Calculated properties

When monoclinic Hf3Ni4As4(100) (space group Pm) is calculated with r²SCAN, the adsorption energy of CO by r2SCAN is -1.464 eV.